DFT results

crystal  symmetry  functional  result
Pb6S5 (lead sulfide)  C2/m  HSE06 + spin-orbit coupling  lowest principal conductivity over scattering time at 300 K without doping 20 ×10¹⁸ per Ω m s; lowest principal conductivity over scattering time at 600 K without doping 26 ×10¹⁸ per Ω m s; lowest principal conductivity over scattering time at 900 K without doping 33 ×10¹⁸ per Ω m s
Cu2HgSiSeS3  Cm  HSE06 + spin-orbit coupling  σ/τ (undoped, best-conducting axis, 900 K) 0.0015 ×10¹⁸ per Ω m s; σ2/τ (undoped, 900 K) 0.0014 ×10¹⁸ per Ω m s; lowest principal conductivity over scattering time at 900 K without doping 0.00096 ×10¹⁸ per Ω m s